crystal	symmetry	functional	result
SrCaFePbO6	F-43m	DFT (PBEsol)	cell volume (Z = 4) 510.3 Å³
Ba2AlGaSn2H2	P3m1	PET-OMAD-S (machine-learned potential)	cell volume 372.2 Å³; number of formula units Z 2
Al2Sn2Se3S	Fmm2	OFR2	cell volume 798.9 Å³; number of formula units Z 4
W4S9	R3m	r2SCAN+D4	cell volume (hexagonal axes) 823.3 Å³; number of formula units Z 3
TaNbC	P2_1/m	DFT (r2SCAN)	cell volume (6 atoms) 83.76 Å³; volume per atom 13.96 Å³
Y3Zn2In	P4/mmm	PET-OMat-S (machine-learned potential)	cell volume 144.8 Å³; number of formula units Z 1
NpHCl2	P63/mmc	r2SCAN+rVV10	cell volume (Z = 2) 169.7 Å³
YInN2	P4/mmm	DFT (PBEsol)	cell volume 54.25 Å³; number of formula units Z 1